First-principles data

Calculations on amorphous In48Zn26Zr26 oxide with r2SCAN+rVV10 (remark: a learned potential made the glass) yield a harmonic heat capacity (100 K) of 0.185 J/(g K), a harmonic heat capacity (150 K) of 0.270 J/(g K), a harmonic heat capacity (200 K) of 0.334 J/(g K), a harmonic heat capacity (250 K) of 0.380 J/(g K), a harmonic heat capacity (300 K) of 0.412 J/(g K) and a harmonic heat capacity (400 K) of 0.452 J/(g K).

With r2SCAN+rVV10, we obtain for non-crystalline As5Te25Se70 (remark: a learned potential made the glass) a harmonic heat capacity (500 K) of 0.270 J/(g K) and a harmonic heat capacity (600 K) of 0.271 J/(g K).

Calculations on non-crystalline As26S74 with r2SCAN+rVV10 (remark: a learned potential made the glass) yield a harmonic heat capacity (100 K) of 0.315 J/(g K), a harmonic heat capacity (150 K) of 0.403 J/(g K), a harmonic heat capacity (200 K) of 0.459 J/(g K), a harmonic heat capacity (250 K) of 0.493 J/(g K), a harmonic heat capacity (300 K) of 0.515 J/(g K) and a harmonic heat capacity (400 K) of 0.540 J/(g K).

Calculations on non-crystalline Ge26Te40Se34 with r2SCAN+rVV10 (remark: a learned potential made the glass) yield a harmonic heat capacity (100 K) of 0.189 J/(g K), a harmonic heat capacity (150 K) of 0.220 J/(g K), a harmonic heat capacity (200 K) of 0.234 J/(g K), a harmonic heat capacity (250 K) of 0.242 J/(g K), a harmonic heat capacity (300 K) of 0.247 J/(g K) and a harmonic heat capacity (400 K) of 0.251 J/(g K).

With r2SCAN+rVV10, we obtain for amorphous Ta52Ga35Nb13 oxide (remark: a learned potential made the glass) a harmonic heat capacity (500 K) of 0.418 J/(g K) and a harmonic heat capacity (600 K) of 0.433 J/(g K).

With r2SCAN+rVV10, we obtain for non-crystalline 64.6HfO2·11.6Al2O3·10.4Nb2O5·13.4ZrO2 (remark: a learned potential made the glass) a harmonic heat capacity (100 K) of 0.136 J/(g K), a harmonic heat capacity (150 K) of 0.210 J/(g K), a harmonic heat capacity (200 K) of 0.269 J/(g K), a harmonic heat capacity (250 K) of 0.314 J/(g K), a harmonic heat capacity (300 K) of 0.347 J/(g K) and a harmonic heat capacity (400 K) of 0.391 J/(g K).

Calculations on non-crystalline (In2O3)0.78(Ga2O3)0.22 with r2SCAN+rVV10 (remark: a learned potential made the glass) yield a harmonic heat capacity (100 K) of 0.171 J/(g K), a harmonic heat capacity (150 K) of 0.248 J/(g K), a harmonic heat capacity (200 K) of 0.307 J/(g K), a harmonic heat capacity (250 K) of 0.350 J/(g K), a harmonic heat capacity (300 K) of 0.380 J/(g K) and a harmonic heat capacity (400 K) of 0.418 J/(g K).

With r2SCAN+rVV10, we obtain for non-crystalline 77Ta2O5·23TeO2 (remark: a learned potential made the glass) a harmonic heat capacity (500 K) of 0.354 J/(g K) and a harmonic heat capacity (600 K) of 0.367 J/(g K).

Calculations on non-crystalline 40.5In2O3·31.9Ga2O3·27.6ZnO with r2SCAN+rVV10 (remark: a learned potential made the glass) yield a harmonic heat capacity (100 K) of 0.187 J/(g K), a harmonic heat capacity (150 K) of 0.270 J/(g K), a harmonic heat capacity (200 K) of 0.334 J/(g K), a harmonic heat capacity (250 K) of 0.381 J/(g K), a harmonic heat capacity (300 K) of 0.415 J/(g K) and a harmonic heat capacity (400 K) of 0.458 J/(g K).

With r2SCAN+rVV10, we obtain for non-crystalline 73.9SnO2·13.6In2O3·12.5ZnO (remark: a learned potential made the glass) a harmonic heat capacity (100 K) of 0.162 J/(g K), a harmonic heat capacity (150 K) of 0.239 J/(g K), a harmonic heat capacity (200 K) of 0.300 J/(g K), a harmonic heat capacity (250 K) of 0.345 J/(g K), a harmonic heat capacity (300 K) of 0.377 J/(g K) and a harmonic heat capacity (400 K) of 0.419 J/(g K).

With r2SCAN+rVV10, we obtain for amorphous Zr84Ti16 oxide (remark: a learned potential made the glass) a harmonic heat capacity (100 K) of 0.182 J/(g K), a harmonic heat capacity (150 K) of 0.291 J/(g K), a harmonic heat capacity (200 K) of 0.376 J/(g K), a harmonic heat capacity (250 K) of 0.439 J/(g K), a harmonic heat capacity (300 K) of 0.485 J/(g K) and a harmonic heat capacity (400 K) of 0.542 J/(g K).

Calculations on non-crystalline Ge39Te7Se54 with r2SCAN+rVV10 (remark: a learned potential made the glass) yield a harmonic heat capacity (500 K) of 0.306 J/(g K) and a harmonic heat capacity (600 K) of 0.308 J/(g K).

Calculations on non-crystalline Zr0.37La0.36Hf0.27O1.56N0.173 with r2SCAN+rVV10 (remark: a learned potential made the glass) yield a harmonic heat capacity (100 K) of 0.151 J/(g K), a harmonic heat capacity (150 K) of 0.221 J/(g K), a harmonic heat capacity (200 K) of 0.274 J/(g K), a harmonic heat capacity (250 K) of 0.312 J/(g K), a harmonic heat capacity (300 K) of 0.338 J/(g K) and a harmonic heat capacity (400 K) of 0.371 J/(g K).

With r2SCAN+rVV10, we obtain for amorphous In73Al13Sn8Ga6 oxide (remark: a learned potential made the glass) a harmonic heat capacity (100 K) of 0.169 J/(g K), a harmonic heat capacity (150 K) of 0.248 J/(g K), a harmonic heat capacity (200 K) of 0.309 J/(g K), a harmonic heat capacity (250 K) of 0.355 J/(g K), a harmonic heat capacity (300 K) of 0.388 J/(g K) and a harmonic heat capacity (400 K) of 0.429 J/(g K).

With r2SCAN+rVV10, we obtain for non-crystalline Ge14Sb18Te51Se17 (remark: a learned potential made the glass) a harmonic heat capacity (100 K) of 0.179 J/(g K), a harmonic heat capacity (150 K) of 0.201 J/(g K), a harmonic heat capacity (200 K) of 0.211 J/(g K), a harmonic heat capacity (250 K) of 0.216 J/(g K), a harmonic heat capacity (300 K) of 0.219 J/(g K) and a harmonic heat capacity (400 K) of 0.222 J/(g K).

With r²SCAN, we obtain for a-Fe68Sc7B25 (remark: a learned potential made the glass) a harmonic heat capacity (500 K) of 0.532 J/(g K) and a harmonic heat capacity (600 K) of 0.543 J/(g K).

With r2SCAN+rVV10, we obtain for amorphous Sb35As20Sn15Se30 (remark: a learned potential made the glass) a harmonic heat capacity (500 K) of 0.249 J/(g K) and a harmonic heat capacity (600 K) of 0.250 J/(g K).

Calculations on non-crystalline 44.2TiO2·39.5ZrO2·16.3Ta2O5 with r2SCAN+rVV10 (remark: a learned potential made the glass) yield a harmonic heat capacity (500 K) of 0.514 J/(g K) and a harmonic heat capacity (600 K) of 0.533 J/(g K).

Calculations on non-crystalline 66.4In2O3·20.6Al2O3·13.1ZnO with r2SCAN+rVV10 (remark: a learned potential made the glass) yield a harmonic heat capacity (500 K) of 0.477 J/(g K) and a harmonic heat capacity (600 K) of 0.493 J/(g K).

With r2SCAN+rVV10, we obtain for non-crystalline Hf0.73Al0.27O0.932N0.622 (remark: a learned potential made the glass) a harmonic heat capacity (100 K) of 0.117 J/(g K), a harmonic heat capacity (150 K) of 0.174 J/(g K), a harmonic heat capacity (200 K) of 0.222 J/(g K), a harmonic heat capacity (250 K) of 0.259 J/(g K), a harmonic heat capacity (300 K) of 0.287 J/(g K) and a harmonic heat capacity (400 K) of 0.324 J/(g K).

Calculations on a-Fe54Ni18B10P18 with r²SCAN (remark: a learned potential made the glass) yield a harmonic heat capacity (500 K) of 0.500 J/(g K) and a harmonic heat capacity (600 K) of 0.508 J/(g K).

Calculations on non-crystalline 55.4TiO2·31.6HfO2·13Ta2O5 with r2SCAN+rVV10 (remark: a learned potential made the glass) yield a harmonic heat capacity (100 K) of 0.150 J/(g K), a harmonic heat capacity (150 K) of 0.232 J/(g K), a harmonic heat capacity (200 K) of 0.298 J/(g K), a harmonic heat capacity (250 K) of 0.347 J/(g K), a harmonic heat capacity (300 K) of 0.384 J/(g K) and a harmonic heat capacity (400 K) of 0.432 J/(g K).

With r2SCAN+rVV10, we obtain for non-crystalline 58.4Al2O3·18.6Ta2O5·23HfO2 (remark: a learned potential made the glass) a harmonic heat capacity (500 K) of 0.548 J/(g K) and a harmonic heat capacity (600 K) of 0.574 J/(g K).

With r2SCAN+rVV10, we obtain for amorphous Nb35Ta24Ti16Te25 oxide (remark: a learned potential made the glass) a harmonic heat capacity (100 K) of 0.173 J/(g K), a harmonic heat capacity (150 K) of 0.255 J/(g K), a harmonic heat capacity (200 K) of 0.319 J/(g K), a harmonic heat capacity (250 K) of 0.367 J/(g K), a harmonic heat capacity (300 K) of 0.402 J/(g K) and a harmonic heat capacity (400 K) of 0.449 J/(g K).

With r2SCAN+rVV10, we obtain for non-crystalline Ge44Sb20S36 (remark: a learned potential made the glass) a harmonic heat capacity (500 K) of 0.358 J/(g K) and a harmonic heat capacity (600 K) of 0.361 J/(g K).

Calculations on non-crystalline Si23As27Se50 with r2SCAN+rVV10 (remark: a learned potential made the glass) yield a harmonic heat capacity (100 K) of 0.222 J/(g K), a harmonic heat capacity (150 K) of 0.276 J/(g K), a harmonic heat capacity (200 K) of 0.309 J/(g K), a harmonic heat capacity (250 K) of 0.329 J/(g K), a harmonic heat capacity (300 K) of 0.342 J/(g K) and a harmonic heat capacity (400 K) of 0.356 J/(g K).

With r2SCAN+rVV10, we obtain for non-crystalline As13Sb32Te55 (remark: a learned potential made the glass) a harmonic heat capacity (100 K) of 0.174 J/(g K), a harmonic heat capacity (150 K) of 0.192 J/(g K), a harmonic heat capacity (200 K) of 0.199 J/(g K), a harmonic heat capacity (250 K) of 0.203 J/(g K), a harmonic heat capacity (300 K) of 0.205 J/(g K) and a harmonic heat capacity (400 K) of 0.207 J/(g K).

Calculations on non-crystalline 75SiO2·25TiO2 with r2SCAN+rVV10 (remark: a learned potential made the glass) yield a harmonic heat capacity (100 K) of 0.267 J/(g K), a harmonic heat capacity (150 K) of 0.411 J/(g K), a harmonic heat capacity (200 K) of 0.531 J/(g K), a harmonic heat capacity (250 K) of 0.631 J/(g K), a harmonic heat capacity (300 K) of 0.714 J/(g K) and a harmonic heat capacity (400 K) of 0.838 J/(g K).

Calculations on amorphous Al56Zr26Hf18 oxide with r2SCAN+rVV10 (remark: a learned potential made the glass) yield a harmonic heat capacity (500 K) of 0.594 J/(g K) and a harmonic heat capacity (600 K) of 0.620 J/(g K).

With r²SCAN, we obtain for a-Fe70B30 (remark: a learned potential made the glass) a harmonic heat capacity (100 K) of 0.223 J/(g K), a harmonic heat capacity (150 K) of 0.333 J/(g K), a harmonic heat capacity (200 K) of 0.405 J/(g K), a harmonic heat capacity (250 K) of 0.453 J/(g K), a harmonic heat capacity (300 K) of 0.485 J/(g K) and a harmonic heat capacity (400 K) of 0.524 J/(g K).

Calculations on non-crystalline 41.4ZrO2·29.9HfO2·14.9La2O3·13.8MgO with r2SCAN+rVV10 (remark: a learned potential made the glass) yield a harmonic heat capacity (100 K) of 0.155 J/(g K), a harmonic heat capacity (150 K) of 0.233 J/(g K), a harmonic heat capacity (200 K) of 0.293 J/(g K), a harmonic heat capacity (250 K) of 0.335 J/(g K), a harmonic heat capacity (300 K) of 0.366 J/(g K) and a harmonic heat capacity (400 K) of 0.403 J/(g K).

With r2SCAN+rVV10, we obtain for amorphous Ge8S65Te27 (remark: a learned potential made the glass) a harmonic heat capacity (100 K) of 0.247 J/(g K), a harmonic heat capacity (150 K) of 0.303 J/(g K), a harmonic heat capacity (200 K) of 0.337 J/(g K), a harmonic heat capacity (250 K) of 0.358 J/(g K), a harmonic heat capacity (300 K) of 0.371 J/(g K) and a harmonic heat capacity (400 K) of 0.386 J/(g K).